crystal	symmetry	functional	remark	result
Ti2Ni5Pt	C2/c	r2SCAN meta-GGA	-	cell volume (32 atoms) 386.9 Å³
Fe2AgIn3	P4/mmm, #123	HSE06 hybrid DFT	doubtful: it relaxed to a cell whose proportions differ from the given one's by over 8%	cell volume (6 atoms) 112.8 Å³
AlGaNAs	Pmc21	PET-OMat-S (machine-learned potential)	-	cell volume (Z = 2) 131.5 Å³
Zr2VCN2	P3m1, #156	PET-OMAD-S (machine-learned potential)	-	cell volume 65.17 Å³; number of formula units Z 1
Ir	-	DFT (PBE)	-	cell volume (4 atoms) 58.04 Å³
BaCeO3	Imma, #74	r2SCAN meta-GGA	-	cell volume (Z = 4) 343.2 Å³
FeGa2Sn	C2221, #20	r2SCAN meta-GGA	-	cell volume (Z = 16) 1158 Å³; volume per atom 18.10 Å³
Mg2ZrC2	P-3m1, #164	r2SCAN meta-GGA	-	cell volume 66.05 Å³; number of atoms in the cell 5
Ti3TaCo8	R3m	SevenNet-l3i5 (machine-learned potential)	-	cell volume (hexagonal axes) 444.2 Å³; number of formula units Z 3
InGaSc6N8	Fmm2, #42	PET-MAD-S 1.6 (machine-learned potential)	-	cell volume 846.0 Å³; number of formula units Z 4
Ca12Zn5In	Immm, #71	r2SCAN meta-GGA	-	cell volume (Z = 2) 1117 Å³
MnNiAs	P-62m, #189	r2SCAN meta-GGA	-	cell volume 122.9 Å³; number of atoms in the cell 9
NbAl8	I4/mmm	LDA+SOC	-	cell volume (Z = 2) 283.8 Å³; volume per atom 15.77 Å³
rhombohedral Bi2Te3	R-3m	r²SCAN+D4	-	cell volume (hexagonal axes) 531.5 Å³; number of formula units Z 3
SnGeC2	Cmmm	r²SCAN+D3(BJ)	-	cell volume 231.3 Å³; number of formula units Z 4
RhAsSe	Pbca, #61	r²SCAN+rVV10	-	cell volume 428.9 Å³; number of formula units Z 8
Zr3SiO8	I-42m	r2SCAN meta-GGA	-	cell volume 257.8 Å³; number of atoms in the cell 24
ω-Nb	P6/mmm, #191	DFT (PBEsol)	-	cell volume (3 atoms) 53.36 Å³
Hf2PtAu	Cmmm, #65	DFT (PBEsol)	doubtful: it relaxed to a cell whose proportions differ from the given one's by over 8%	cell volume (8 atoms) 147.2 Å³
Li2HgGeS2Se2	C2	r2SCAN meta-GGA	-	cell volume (Z = 2) 365.8 Å³
LiPd2Au9	P-3m1	HISS	-	cell volume (12 atoms) 200.8 Å³
Cs2HgCd4SnSe8	C2/c, #15	r²SCAN+rVV10	-	cell volume (Z = 8) 4101 Å³
SrCa5Te6	C2/m, #12	HSE06 hybrid DFT	-	cell volume (Z = 2) 800.3 Å³; volume per atom 33.35 Å³
Mo4As5P	Cm	PET-OMat-S (machine-learned potential)	-	cell volume (20 atoms) 343.1 Å³